| Formula | Symmetry | Functional | Result |
|---|---|---|---|
| AuRbTe | Pmma, No. 51 | r2SCAN+rVV10 and r2SCAN | Froehlich coupling parameter of the electron polaron 1.53; electron polaron binding energy Ep 18 meV; electron polaron effective mass 0.63 m₀; hole Fröhlich coupling constant 1.48; polaron binding energy for holes 17 meV; polaron effective mass mp* (holes) 0.84 m₀ |
| dicalcium silicide | Fm-3m, No. 225 | DFT-r2SCAN | Froehlich coupling parameter of the electron polaron 0.533; electron polaron binding energy Ep 19 meV; electron polaron effective mass 0.49 m₀; average longitudinal optical (LO) phonon energy 36 meV |
| BaSeO3 | P21/m | DFT-r2SCAN | Froehlich coupling parameter of the electron polaron 4.50; electron polaron binding energy Ep 176 meV; electron polaron effective mass 3.7 m₀; hole Fröhlich coupling constant 6.10; average longitudinal optical (LO) phonon energy 37 meV |
| defect zinc-blende P4Si3 | - | DFT-r2SCAN | Froehlich coupling parameter of the electron polaron 0.121; electron polaron binding energy Ep 6.2 meV; electron polaron effective mass 0.46 m₀; hole Fröhlich coupling constant 0.109; polaron binding energy for holes 5.6 meV; polaron effective mass mp* (holes) 0.48 m₀ |
| As2GaLiO7 | C2, No. 5 | DFT-r2SCAN | Froehlich coupling parameter of the electron polaron 3.00; electron polaron binding energy Ep 139 meV; electron polaron effective mass 0.73 m₀; hole Fröhlich coupling constant 10.5; average longitudinal optical (LO) phonon energy 44 meV |
| Br6PbRb4 | R-3c, No. 167 | r2SCAN+rVV10 and r2SCAN | Froehlich coupling parameter of the electron polaron 7.02; hole Fröhlich coupling constant 8.48; average longitudinal optical (LO) phonon energy 16 meV |
| BiF6In | R-3, No. 148 | DFT-r2SCAN | Froehlich coupling parameter of the electron polaron 4.13; electron polaron binding energy Ep 200 meV; electron polaron effective mass 1.8 m₀; hole Fröhlich coupling constant 7.01; average longitudinal optical (LO) phonon energy 46 meV |
| ordered Mg0.75Zn0.25O | R-3m, No. 166 | DFT-r2SCAN | Froehlich coupling parameter of the electron polaron 1.79; electron polaron binding energy Ep 145 meV; electron polaron effective mass 0.53 m₀; hole Fröhlich coupling constant 4.89; polaron binding energy for holes 419 meV; average longitudinal optical (LO) phonon energy 79 meV |
| cadmium indium selenide | P-42m, No. 111 | r2SCAN+rVV10 and r2SCAN | Froehlich coupling parameter of the electron polaron 0.510; electron polaron binding energy Ep 12 meV; electron polaron effective mass 0.16 m₀; average longitudinal optical (LO) phonon energy 23 meV |
| Bi2CaO4 | C2/m, No. 12 | DFT-r2SCAN | Froehlich coupling parameter of the electron polaron 2.13; electron polaron binding energy Ep 113 meV; electron polaron effective mass 0.78 m₀; hole Fröhlich coupling constant 5.61; average longitudinal optical (LO) phonon energy 51 meV |
| Ge3KO9Ta | P-6c2, No. 188 | DFT-r2SCAN | Froehlich coupling parameter of the electron polaron 2.85; electron polaron binding energy Ep 178 meV; electron polaron effective mass 1.1 m₀; hole Fröhlich coupling constant 8.02; average longitudinal optical (LO) phonon energy 60 meV |
| FK5La4O16Si4 | I-4, No. 82 | DFT-r2SCAN | Froehlich coupling parameter of the electron polaron 26.4; average longitudinal optical (LO) phonon energy 53 meV |
| BiS6Sb3 | P21/m, No. 11 | r2SCAN+rVV10 and r2SCAN | Froehlich coupling parameter of the electron polaron 1.34; electron polaron binding energy Ep 35 meV; hole Fröhlich coupling constant 2.71; polaron binding energy for holes 68 meV; average longitudinal optical (LO) phonon energy 25 meV |
| stannous sulfate | Pnma, No. 62 | r2SCAN+rVV10 and r2SCAN | Froehlich coupling parameter of the electron polaron 4.28; electron polaron binding energy Ep 186 meV; electron polaron effective mass 2.6 m₀; hole Fröhlich coupling constant 5.81; average longitudinal optical (LO) phonon energy 41 meV |
| BiCuO2 | C2/m, No. 12 | DFT-r2SCAN | Froehlich coupling parameter of the electron polaron 1.62; electron polaron binding energy Ep 54 meV; electron polaron effective mass 0.53 m₀; hole Fröhlich coupling constant 4.53; polaron binding energy for holes 156 meV; average longitudinal optical (LO) phonon energy 33 meV |
| MgSO4 | Pnma | DFT-r2SCAN | Froehlich coupling parameter of the electron polaron 3.23; electron polaron binding energy Ep 199 meV; electron polaron effective mass 1.0 m₀; hole Fröhlich coupling constant 7.69; average longitudinal optical (LO) phonon energy 59 meV |
| ordered Ba0.5Ca0.5SnO3 | Pmn21, No. 31 | DFT-r2SCAN | Froehlich coupling parameter of the electron polaron 1.58; electron polaron binding energy Ep 99 meV; electron polaron effective mass 0.45 m₀; average longitudinal optical (LO) phonon energy 62 meV |
| Cl5In2Pr | Pnma, No. 62 | r2SCAN+rVV10 and r2SCAN | Froehlich coupling parameter of the electron polaron 4.28; electron polaron binding energy Ep 91 meV; electron polaron effective mass 2.1 m₀; hole Fröhlich coupling constant 3.88; polaron binding energy for holes 82 meV; polaron effective mass mp* (holes) 1.6 m₀ |
| talc-1A (H2Mg3O12Si4) | - | r2SCAN+rVV10 and r2SCAN | Froehlich coupling parameter of the electron polaron 1.81; electron polaron binding energy Ep 176 meV; electron polaron effective mass 0.70 m₀; average longitudinal optical (LO) phonon energy 95 meV |
| CaLaPTe | R3m, No. 160 | r2SCAN+rVV10 and r2SCAN | Froehlich coupling parameter of the electron polaron 0.901; electron polaron binding energy Ep 28 meV; electron polaron effective mass 0.47 m₀; hole Fröhlich coupling constant 0.926; polaron binding energy for holes 28 meV; polaron effective mass mp* (holes) 0.59 m₀ |
| As2Se3 | Pnma | r2SCAN+rVV10 and r2SCAN | Froehlich coupling parameter of the electron polaron 1.13; electron polaron binding energy Ep 17 meV; average longitudinal optical (LO) phonon energy 16 meV |
| BiMgO3 | R3 | DFT-r2SCAN | Froehlich coupling parameter of the electron polaron 2.73; electron polaron binding energy Ep 168 meV; electron polaron effective mass 2.5 m₀; hole Fröhlich coupling constant 4.12; polaron binding energy for holes 258 meV; average longitudinal optical (LO) phonon energy 59 meV |
| ordered Cd0.2Zn0.8Te0.8S0.2 | Imm2, No. 44 | r2SCAN+rVV10 and r2SCAN | Froehlich coupling parameter of the electron polaron 0.299; electron polaron binding energy Ep 8.2 meV; electron polaron effective mass 0.13 m₀; hole Fröhlich coupling constant 0.580; polaron binding energy for holes 16 meV; average longitudinal optical (LO) phonon energy 27 meV |
| cubic perovskite cesium cadmium fluoride | - | DFT-r2SCAN | Froehlich coupling parameter of the electron polaron 3.54; electron polaron binding energy Ep 133 meV; electron polaron effective mass 0.93 m₀; average longitudinal optical (LO) phonon energy 36 meV |
| thallium tantalum selenide | I-43m, No. 217 | r2SCAN+rVV10 and r2SCAN | Froehlich coupling parameter of the electron polaron 2.12; electron polaron binding energy Ep 28 meV; electron polaron effective mass 0.91 m₀; hole Fröhlich coupling constant 2.53; polaron binding energy for holes 34 meV; polaron effective mass mp* (holes) 1.4 m₀ |
| magnesium hafnate | R-3, No. 148 | DFT-r2SCAN | Froehlich coupling parameter of the electron polaron 4.79; electron polaron binding energy Ep 413 meV; average longitudinal optical (LO) phonon energy 81 meV |
| AgAsBa | P63/mmc, No. 194 | r2SCAN+rVV10 and r2SCAN | Froehlich coupling parameter of the electron polaron 0.265; electron polaron binding energy Ep 4.7 meV; electron polaron effective mass 0.049 m₀; hole Fröhlich coupling constant 0.446; polaron binding energy for holes 7.9 meV; polaron effective mass mp* (holes) 0.20 m₀ |
| lutetium pyrogermanate | C2/m, No. 12 | DFT-r2SCAN | Froehlich coupling parameter of the electron polaron 2.73; electron polaron binding energy Ep 131 meV; electron polaron effective mass 0.72 m₀; average longitudinal optical (LO) phonon energy 46 meV |
| O6P2Pt | Pmna, No. 53 | DFT-r2SCAN | Froehlich coupling parameter of the electron polaron 3.34; average longitudinal optical (LO) phonon energy 99 meV |
| BiCa2OSbSr2 | I4mm, No. 107 | r2SCAN+rVV10 and r2SCAN | Froehlich coupling parameter of the electron polaron 0.843; electron polaron binding energy Ep 22 meV; electron polaron effective mass 0.25 m₀; hole Fröhlich coupling constant 1.09; polaron binding energy for holes 29 meV; polaron effective mass mp* (holes) 0.46 m₀ |
| double perovskite Ca2LuNbO6 | - | DFT-r2SCAN | Froehlich coupling parameter of the electron polaron 3.00; electron polaron binding energy Ep 222 meV; hole Fröhlich coupling constant 4.09; polaron binding energy for holes 310 meV; average longitudinal optical (LO) phonon energy 71 meV |
| Na2C2O4 | P21/c | DFT-r2SCAN | Froehlich coupling parameter of the electron polaron 7.96; average longitudinal optical (LO) phonon energy 43 meV |